1. FePdP in P4/nmm: revTPSS (remark: other calculations of this phase find no net moment) magnetic moment 0.80 μB/formula unit
2. CoPd5 in P-62m: hybrid DFT (HSE06) (remark: doubtful: the run may have ended in a false, metastable or unconverged electronic or spin state) magnetic moment per formula unit 4.03 μB
3. NaTlSeS2 in Cmc21: r²SCAN+rVV10 total spin moment 0.00 μB per formula unit
4. AcMgPuO6 in P312: DFT (r2SCAN) net moment 1.00 μB/formula unit
5. Mg6CuHg4 in Ibam: DFT (r2SCAN) total spin moment 0.00 μB/formula unit
6. CaScAu2 in Fm-3m: DFT-PBEsol magnetic moment 0.00 μB per formula unit
7. In2(NO2)Cl5 in Amm2: rev-vdW-DF2 net magnetic moment 0.00 μB/formula unit
8. HoRu2Ge2 in I4/mmm: PBEsol+U (remark: other calculations of this phase find no net moment) total spin moment 4.10 μB per formula unit
9. CuZnGaSe3 in Cm: DFT (r2SCAN) total spin moment 0.00 μB/formula unit
10. CdBiAs in P3m1: r²SCAN+rVV10 net moment per formula unit 0.00 μB
11. SrEuSi3Ge in Imm2: DFT-PBEsol (remark: another spin order may be lower) magnetic moment per formula unit 6.80 μB
12. Gd2CuO4 (gadolinium copper oxide) in I4/mmm: SCAN (remark: other calculations of this phase find no net moment) net magnetic moment 14.15 μB per formula unit
13. IrSi in P213: DFT (r2SCAN) total spin moment 0.00 μB/formula unit
14. TaRuO4 in P21/c: DFT-PBEsol (remark: another spin order may be lower) total spin moment 0.69 μB per formula unit
15. cubic Laves phase PuRh2: DFT (r2SCAN) total magnetic moment 4.85 μB per formula unit
16. Li2PaNpO6 in R-3: DFT (r2SCAN) total spin moment 2.0 μB per formula unit
17. La2NiAg2 in I4/mmm: DFT (r2SCAN) net moment 0.00 μB/formula unit
18. ZrBeSi in P63/mmc: DFT (r2SCAN) magnetic moment 0.00 μB/formula unit
19. TiReS4 in P-6m2: PBE+D3(BJ) (remark: another spin order may be lower) total magnetic moment 0.59 μB per formula unit
20. Sr12IrTa7O32 in P1: hybrid DFT (HSE06) (remark: the magnetic order is undecided) magnetic moment 2.00 μB/formula unit
21. BaSr4Lu2Bi4O18 in P21: r²SCANh total magnetization per formula unit 0.00 μ_B
22. Li4Sn in I4/m: r²SCAN+rVV10 net moment per formula unit 0.00 μB
23. Fe2IrAl3 in P4/mmm: DFT (r2SCAN) (remark: other calculations of this phase find no net moment) magnetic moment per formula unit 1.26 μB
24. K2Pb2Te3 in C2/c: r²SCAN+rVV10 net magnetic moment 0.00 μB/formula unit
25. Ba4Si23 in Pm-3n: DFT (r2SCAN) magnetic moment 0.00 μB/formula unit
26. Rh2MoWO10 in Pmm2: DFT (LDA) (remark: doubtful) total magnetic moment 0.00 μB per formula unit
27. Li2HfO3 (lithium metahafnate) in C2/m: r²SCAN+rVV10 total spin moment 0.00 μB/formula unit
28. TaOsIr in P63/mmc: DFT (r2SCAN) net magnetic moment 0.00 μB per formula unit
29. InSi2P in Pmn21: r²SCAN+rVV10 total magnetic moment 0.00 μB per formula unit
30. Fe2Pt2Al in C2/m: LDA+SOC (remark: another spin order may be lower) total magnetic moment 5.14 μB per formula unit
31. LuZn2GaO5 in P63/mmc: DFT (r2SCAN) total magnetization per formula unit 0.00 μ_B
32. Ba3CoO4 in P21/m: r²SCAN+U net moment per formula unit 3.00 μB